* rubidium cobalt trifluoride (Pm-3m): r2SCAN+U average net Bader charge per Rb atom 0.90 e, average net Bader charge per Co atom 1.54 e, average net Bader charge per F atom -0.82 e
* Ru2AlGe (Pmma): r²SCAN reflection dip wavelength λ_dip 700 nm, reflectivity at the dip wavelength 23 %
* TlRbSn2O3 (R-3m): MACE-MPA-0 (machine-learned potential) bulk modulus K 18 GPa
* RbLaI4 (C2/c): r2SCAN+rVV10 abs(CQ) for La 13.8 MHz, maximum lanthanum nuclear quadrupole resonance (NQR) frequency 2.84 MHz